DFT results

We ran r2SCAN on Al1 Au4 Cu2 (I4/mmm) and found that its volume of the unit cell is 229.2 Å³ and its number of formula units Z is 2.

We ran r2SCAN on Al2 Ni1 Y2 (Immm) and found that its volume of the unit cell is 208.9 Å³ and its number of formula units Z is 2.

We ran BEEF-vdW on C₃₄H₄₂N₆NiS₄ (P1̄) (remark: doubtful: the cell isn't fully relaxed) and found that its volume of the unit cell is 970.5 Å³ and its number of atoms in the cell is 87.

We ran PBEsol on Ba1 Ge1 Sr1 (F4̄3m) and found that its volume of the unit cell is 467.8 Å³ and its number of formula units Z is 4.

We ran PBEsol on Mg5 Se3 Te2 (R3m) and found that its volume of the unit cell (hexagonal axes) is 866.4 Å³ and its number of atoms in the cell is 30.

We ran PBE on Au4 Ca5 (P2₁/c) and found that its volume of the unit cell is 482.9 Å³ and its number of atoms in the cell is 18.

We ran PBEsol on Ta3Cr (P4/mmm) and found that its volume of the unit cell is 64.19 Å³, its number of formula units Z is 1 and its volume per atom is 16.05 Å³.

We ran PET-OMat-S (machine-learned potential) on Cu1 Mo1 Nb1 Ru1 (F4̄3m) and found that its volume of the unit cell is 240.5 Å³, its number of atoms in the cell is 16 and its volume per atom is 15.03 Å³.

When ferroelectric strontium bismuth tantalate is calculated with r2SCAN, the volume of the unit cell (56 atoms) is 776.2 Å³ and the volume per atom is 13.86 Å³.

When Na2TeO (P31m) is calculated with SevenNet-0 (machine-learned potential) (remark: doubtful: it relaxed to a cell whose proportions differ from the given one's by over 8%), the volume of the unit cell is 279.7 Å³ and the number of atoms in the cell is 12.

When GaGe (P63mc) is calculated with PET-MAD-S 1.6 (machine-learned potential), the volume of the unit cell is 90.39 Å³, the number of atoms in the cell is 4 and the volume per atom is 22.60 Å³.

When Hf3 O8 Zr1 (P4̄m2) is calculated with r2SCAN, the volume of the unit cell is 132.3 Å³, the number of atoms in the cell is 12 and the volume per atom is 11.03 Å³.